{"formula": "AgFeV2O7 (silver iron vanadium oxide)", "sg": "P-1", "xc": "r2SCAN+U, with HSE06's ε∞", "ω_max(Γ) with LO–TO splitting [cm⁻¹]": 1046}